{"compound": "ThMg2Pd5", "space_group": "I4/mmm", "system": "(114) surface", "method": "DFT-r2SCAN", "remark": "on (114), C next to Th, H to Pd and Th", "r2SCAN CH4(g) dissociative chemisorption barrier [eV]": 1.06, "activation barrier Ea for CH4(ads) dissociation calculated with the r2SCAN functional [eV]": 1.30, "transition-state energy ETS for dissociative adsorption of CH4 (r²SCAN) [eV]": 1.06}